DFT results

r2SCAN meta-GGA gives Cu2Zn (Cmmm) a Fermi-level density of states of 0.26 per eV per atom.
r2SCAN meta-GGA gives Ni2Sn (P63/mmc) (remark: metallic, and in good metals electrons carry most of the heat) a bulk/shear modulus ratio of 3.77, a longitudinal sound velocity of 4.83 km s⁻¹, a transverse elastic wave velocity vt of 2.14 km s⁻¹, a mean sound velocity vm of 2.41 km s⁻¹, a Debye temperature θD of 301 K and a minimum lattice contribution to the thermal conductivity of 0.89 W/m-K.
r2SCAN meta-GGA predicts that BaCaMg2Ga2 (P-3m1) has an absorption cross section per unit volume of a small sphere in water from 400 to 700 nm of 18 μm²/μm³ and an absorption cross section per unit volume of a small sphere in water from 700 to 1350 nm of 7.3 μm²/μm³.
r2SCAN meta-GGA gives Ti3NbN4 (Pm-3m) an ω_max of 645 1/cm, an average phonon wavenumber of 363 1/cm, a TD derived from the average phonon frequency of 697 K, a width of the largest phonon bandgap of 206 1/cm, a vibrational energy at 0 K of 67.5 meV/atom and a cv at 298 K of 0.518 J g⁻¹ K⁻¹.
r2SCAN+rVV10 with HSE06 band edges gives orthorhombic Cu2GeTe3(010) on a cubic AlSb(110) substrate (remark: this method failed a lab check: a barrier's change between two metals on one substrate) a Schottky barrier to the conduction band of 1.47 eV and a Schottky barrier to the valence band of 0.0835 eV.
r2SCAN meta-GGA predicts that NiZr2Te4 (Pm) (no spin) has an E_form of -0.9 eV per atom.
r2SCAN+rVV10 and r2SCAN gives CdI2-type magnesium iodide an electron Fröhlich parameter αe of 1.62, an e⁻ polaron binding energy of 51 meV, an electron-polaron mass m_pol of 0.69 m_0, an αh of 2.71 and a hole polaron binding energy of 86 meV.
r2SCAN meta-GGA gives Sr2MgZn3 (Imm2) a wavelength of the dip in R(λ) of 400 nm and a dip reflectance of 42 %.
r2SCAN+rVV10 predicts that Sr2Pd3Sb2 (P21/c) has a N(EF) with SOC of 0.16 per eV per atom.
r2SCAN meta-GGA gives Mg3Ta6O11 (P-3m1) a K0 of 204 GPa.
SG4 predicts that MgBe2SeS2 (Cc) (under uniaxial strain of +2.4% in the [001] direction, other dimensions fixed) has a lowest zone-center optical phonon frequency (negative if imaginary) of 86.56 1/cm.
r2SCAN+rVV10 predicts that K2PuBr4Cl2 (C2/m) has a closest Pu–Cl contact distance of 2.58 Å, a closest Pu–Br contact distance of 2.75 Å and a closest K–Cl contact distance of 3.11 Å.
DFT (PBEsol) predicts that MgHg3S4 (C2/m) has a direction-averaged hole mass mh (harmonic mean) of 0.415 m_0.
r2SCAN+rVV10 gives ScInBr4 (C2/m) a calculated monolayer bandgap Eg of 1.58 eV and a calculated minimum direct band gap of the monolayer of 1.59 eV.
a fit to the RPA's screening (on r2SCAN's bands) predicts that TiSnO4 (I41md) has an inverse screening radius of 1.43 Å⁻¹.
r2SCAN+rVV10 predicts that C5H9Cl2N3 (P21/c) has an electron effective mass mn* (density of states) of 7.8 m_0, a NC (300 K) of 5.4e+20 cm⁻³, an E_CB2 − E_CB1 of 0.00 eV, a hole mass of 6.0 m_0, a hole density-of-states effective mass of 6.6 m_0 and an effective valence band density of states (300 K) of 4.3e+20 cm⁻³.